Calculated properties

## Co<sub>25</sub>Ni<sub>4</sub> [I-43m]
r²SCAN with spin–orbit coupling results
m<sub>orb</sub>(Ni) for M ∥ a: 0.046 Bohr magnetons

## Ni<sub>3</sub>PdN [Cmmm]
r²SCAN with spin–orbit coupling results
m<sub>orb</sub>(Pd) for M ∥ c: 0.030 Bohr magnetons
m<sub>orb</sub>(N) for M ∥ c: 0.001 Bohr magnetons
m<sub>orb</sub>(Pd) for M ∥ a: 0.032 Bohr magnetons
m<sub>orb</sub>(N) for M ∥ a: 0.002 Bohr magnetons